PET-MAD-S 1.6+D3(BJ) (machine-learned potential) predicts that Al$_{4}$Te$_{2}$SeS (P3) has a unit-cell volume of 653.9 Å³, a number of formula units Z of 3 and a volume per atom of 27.25 Å³.
Tersoff (force field) predicts that wurtzite gallium arsenide (P6$_{3}$mc) has a conventional cell volume (Z = 2) of 90.31 Å³ and a volume per atom of 22.58 Å³.
PET-MAD-S 1.6 (machine-learned potential) predicts that Pt$_{4}$Se$_{3}$S (I$\bar{4}$2m) has a unit cell volume of 335.3 Å³ and a number of formula units Z of 2.
r2SCAN predicts that La$_{2}$AgAu$_{3}$Ge$_{4}$ (P$\bar{4}$m2) has a volume of the unit cell of 210.8 Å³ and a number of atoms in the cell of 10.